Simulation summary

compound	symmetry	method	remark	total spin moment per formula unit [μB]
CrV₂O₅	#36	r²SCAN+U	-	6.0
titanium(III) oxychloride	#59	r²SCAN+U	-	0.00
CoC₄N₂H₄Cl₂	#65	EV93	other calculations of this phase find no net moment	3.00
AlCrO₃	#11	DFT-r2SCAN	-	0.00